{"formula": "Hf₂V₂CN₃", "sg": "Pmm2", "xc": "PET-OMat-S (machine-learned potential)", "lowest zone-centre optic mode frequency (negative when imaginary) [cm^-1]": -116.0}
{"formula": "1T-hafnium disulfide", "xc": "r2SCAN+D3(BJ)", "lowest zone-centre optic mode frequency (negative when imaginary) [cm^-1]": 159.4, "directionally averaged lattice thermal conductivity κ_L at room temperature [W/mK]": 13.95, "lattice contribution to the thermal conductivity normal to the c axis at room temperature [W/mK]": 19.42, "c-axis component of the lattice thermal conductivity tensor at room temperature [W/mK]": 3.001, "average κ_L at room temperature (isotopically pure) [W/mK]": 14.06}
{"formula": "Ti₅Mo₆Cu", "sg": "Immm", "xc": "EAM (force field)", "lowest zone-centre optic mode frequency (negative when imaginary) [cm^-1]": 113.9}
{"formula": "NbRu2Al", "sg": "Fm-3m", "xc": "optB88-vdW", "lowest zone-centre optic mode frequency (negative when imaginary) [cm^-1]": 190.0}
{"formula": "MgIn₂SnAs₄", "sg": "I-42m", "case": "pressurized to 1 GPa", "xc": "PBE0+SOC", "lowest zone-centre optic mode frequency (negative when imaginary) [cm^-1]": 60.55}
{"formula": "NbPd₂Pt", "sg": "P4/mmm", "xc": "HISS", "lowest zone-centre optic mode frequency (negative when imaginary) [cm^-1]": 111.1}
{"formula": "In₃Al₂As₂P₃", "sg": "Imm2", "xc": "PBEsol", "lowest zone-centre optic mode frequency (negative when imaginary) [cm^-1]": 45.15, "directionally averaged lattice thermal conductivity κ_L at room temperature [W/mK]": 15.02, "average κ_L at room temperature (isotopically pure) [W/mK]": 15.04}
{"formula": "FeIr₄", "sg": "R-3m", "xc": "PBEsol", "lowest zone-centre optic mode frequency (negative when imaginary) [cm^-1]": 69.03}